Calculated properties

SevenNet-0 (machine-learned potential) run on Cd5Hg2S7 [I-4m2] finished: unit cell volume (Z = 2) = 741.8 Å³
r2SCAN meta-GGA run on AuCu4Th [F-43m] finished: cell volume V = 375.6 Å³, number of formula units Z = 4
r2SCAN meta-GGA run on V3TlS6 [Cm] finished: cell volume = 453.6 Å³, number of formula units Z = 2, volume per atom = 22.68 Å³
HSE06 hybrid DFT run on CsSbCl6 [R-3] finished: unit cell volume (hexagonal axes) = 805.4 Å³, number of formula units Z = 3